PtBiAgS$_{3}$ [P2$_{1}$2$_{1}$2$_{1}$] / r²SCAN / Ag 4d orbital occupancy per atom: 9.8 / mean energy of the filled silver 4d states measured from the valence band edge: -3.59 eV / Bi 6s orbital occupancy per atom: 1.9 / mean energy of the filled bismuth 6s states measured from the valence band edge: -10.69 eV / Bi 6p orbital occupancy per atom: 2.3 / Pt 5d orbital occupancy per atom: 8.6
Ca$_{4}$SiSb [P4/mmm] / r²SCAN / real part of the dielectric function at 633 nm: 8.5 / imaginary relative permittivity (2nk) at 633 nm: 3.8
GaCd$_{2}$Cu$_{3}$ [R$\bar{3}$m], (10$\bar{1}$1) face / r²SCAN / H adsorption energy (r2SCAN): -0.15 eV
Lu$_{2}$Ba$_{3}$O$_{5}$Cl$_{2}$ [I4/mmm] / HSE06 / calculated lowest direct bandgap: 5.14 eV